Task: estimate the DFT-r2SCAN result for the dilute limit of Cu doping in MgTi₄C₂N₃ (P3m1).
Answer: ΔH_sol(Cu) 1.71 eV, E_sol(Cu) at the solubility limit 1.82 eV, change in crystal volume on incorporating a single copper impurity 7.1 Å3 and heat of solution at saturation minus that from the element 0.11 eV

Q: What does DFT-r2SCAN give for the dilute limit of Cu doping in Mo₃B₂ (P4/mbm)?
A: The ΔH_sol(Cu) is 0.35 eV, the E_sol(Cu) at the solubility limit is 0.35 eV, the change in crystal volume on incorporating a single copper impurity is -3.9 Å3 and the heat of solution at saturation minus that from the element is 0.00 eV.